Simulation summary

crystal & space group & case & functional & remark & result \\
\hline
ScAlWO6 & P-31c & p-type conduction & HSE06+SOC & - & S (600 K, doping 1e+18 cm⁻³) 807 uV/K; S (600 K, doping 1e+19 cm⁻³) 609 uV/K; S (600 K, doping 1e+20 cm⁻³) 411 uV/K; S (600 K, doping 1e+21 cm⁻³) 217 uV/K \\
TlC3H2Se & P-1 & electron carriers & r2SCAN+SOC & - & S (600 K, doping 1e+18 cm⁻³) -600 uV/K; S (600 K, doping 1e+19 cm⁻³) -405 uV/K; S (600 K, doping 1e+20 cm⁻³) -230 uV/K; S (600 K, doping 1e+21 cm⁻³) -97 uV/K \\
kesterite Cu2BeSnSe4 & - & p-type conduction & r2SCAN+SOC & The undoped crystal's own electrons and holes change the coefficient by 10 μV/K or more up to 10¹⁸ per cm³ at 600 K and up to 10¹⁹ at 900 K, and the second set's often at heavier doping and lower temperature too. Those values, of which some even have their sign reversed, hang on the gap, and on giving electrons and holes the same relaxation time. r2SCAN usually makes a gap too narrow. HSE06 gives these bands a gap of 1.12 eV & S (600 K, doping 1e+18 cm⁻³) 211 uV/K; S (600 K, doping 1e+19 cm⁻³) 472 uV/K; S (600 K, doping 1e+20 cm⁻³) 290 uV/K; S (600 K, doping 1e+21 cm⁻³) 130 uV/K \\
CaZn3(CO3)4 & R32 & electron carriers & r2SCAN+SOC & - & S (600 K, doping 1e+18 cm⁻³) -654 uV/K; S (600 K, doping 1e+19 cm⁻³) -456 uV/K; S (600 K, doping 1e+20 cm⁻³) -262 uV/K; S (600 K, doping 1e+21 cm⁻³) -100 uV/K \\
monoclinic LiVO3 & C2/c & holes & HSE06+SOC & The holes are so heavy that they may hop rather than move in bands, which the calculation assumes & S (600 K, doping 1e+18 cm⁻³) 830 uV/K; S (600 K, doping 1e+19 cm⁻³) 631 uV/K; S (600 K, doping 1e+20 cm⁻³) 433 uV/K; S (600 K, doping 1e+21 cm⁻³) 235 uV/K \\
AgCuCdSiS4 & I-4 & electrons & r2SCAN+SOC & - & S (600 K, doping 1e+18 cm⁻³) -390 uV/K; S (600 K, doping 1e+19 cm⁻³) -202 uV/K; S (600 K, doping 1e+20 cm⁻³) -68 uV/K \\
Cu2MgSiTe3S & Cm & electron carriers & HSE06+SOC & - & S (600 K, doping 1e+18 cm⁻³) -508 uV/K; S (600 K, doping 1e+19 cm⁻³) -314 uV/K; S (600 K, doping 1e+20 cm⁻³) -148 uV/K; S (600 K, doping 1e+21 cm⁻³) -78 uV/K \\
TaSbF10 & P-1 & p-type conduction & r2SCAN+SOC & The holes are so heavy that they may hop rather than move in bands, which the calculation assumes & S (600 K, doping 1e+18 cm⁻³) 875 uV/K; S (600 K, doping 1e+19 cm⁻³) 677 uV/K; S (600 K, doping 1e+20 cm⁻³) 479 uV/K; S (600 K, doping 1e+21 cm⁻³) 284 uV/K \\